Calculated properties

Within DFT (r2SCAN), Ag₂CdSiTe₂Se₂ (C2, no. 5) is found to have a magnetic moment per formula unit of 0.00 μB. Ni₃TeO₆ (R3, no. 146) was studied in r²SCANh (remark: in its own antiferromagnetic order), where its magnetic moment per formula unit equals 0.00 μB. Within DFT (r2SCAN), Li₃IrSi (R3m, no. 160) is found to have a magnetic moment per formula unit of 0.00 μB. Ga₂CrReO₈ (Cmmm, no. 65) was studied in DFT (r2SCAN) (remark: the magnetic order is undecided), where its magnetic moment per formula unit equals 0.00 μB. Within DFT (r2SCAN), Ce2CoSe4 (P21) is found to have a magnetic moment per formula unit of 0.00 μB. Fe₃Si₅ (I4/mcm, no. 140) was studied in DFT (r2SCAN), where its magnetic moment per formula unit equals 0.00 μB. KCuBeTiSe3S (Ama2) was studied in DFT (r2SCAN), where its magnetic moment per formula unit equals 0.00 μB. Within DFT (r2SCAN), Ba3IrO5 (Pnma) is found to have a magnetic moment per formula unit of 0.00 μB. AgHgSBr (Pmma) was studied in DFT (PBE), where its magnetic moment per formula unit equals 0.00 μB. Ni₂SbTe₂ (P6₃/mmc, no. 194) was studied in DFT (r2SCAN), where its magnetic moment per formula unit equals 0.00 μB. Within r²SCAN+rVV10, AgGaSnO2 (C2/m) is found to have a magnetic moment per formula unit of 0.00 μB. NaPb₄S₅ (I4/m, no. 87) was studied in r²SCAN+rVV10, where its magnetic moment per formula unit equals 0.00 μB. NiClI (R3m, no. 160) was studied in HSE03 (remark: other calculations of this phase find no net moment), where its magnetic moment per formula unit equals 2.00 μB. Within DFT (r2SCAN), Pb₇In₁₆HfO₄₀ (Fmm2, no. 42) is found to have a magnetic moment per formula unit of 0.00 μB. AgCd2AlTe4 (I-4) was studied in HSE06+D3, where its magnetic moment per formula unit equals 0.00 μB. Within DFT (r2SCAN), Cu₃Cd₂Zn₂GaAl₂Te₈Se₂ (C2, no. 5) is found to have a magnetic moment per formula unit of 0.00 μB. CoPt2Al4 (R-3m) was studied in DFT (r2SCAN), where its magnetic moment per formula unit equals 0.00 μB. Within DFT (r2SCAN), InIrO (R3̄, no. 148) is found to have a magnetic moment per formula unit of 0.00 μB. Within hybrid DFT (HSE06), HgGa4Sb4Se (R3m) is found to have a magnetic moment per formula unit of 0.00 μB. Within r²SCAN+rVV10, La₃Al₂O₇ (I4/mmm, no. 139) is found to have a magnetic moment per formula unit of 0.00 μB. Y2ZnCrO6 (P21/c) was studied in PBE+U (remark: another spin order may be lower), where its magnetic moment per formula unit equals 2.0 μB. Within r²SCAN+rVV10, ScMn3P3 (P21/m) is found to have a magnetic moment per formula unit of 0.00 μB. YMnGe (P4/nmm, no. 129) was studied in DFT (r2SCAN), where its magnetic moment per formula unit equals 0.00 μB. Ti₆CrFe₁₄AlSi₆ (R3̄, no. 148) was studied in DFT (r2SCAN), where its magnetic moment per formula unit equals 0.00 μB.